hybrid DFT (HSE06) gives monoclinic ThNa₂K₂O₄ in C2/m a volume of the conventional unit cell of 335.5 Å³ and a number of atoms in the cell of 18.

DFT (r2SCAN) gives tetragonal RhCuScSi₂ in I4̄m2 a unit cell volume (10 atoms) of 149.4 Å³ and a volume per atom of 14.94 Å³.